Mg4PbP2As2 [P4/mmm] | GGA-PBEsol | cell volume V 218.4 Å³ | number of atoms in the cell 9 | volume per atom 24.27 Å³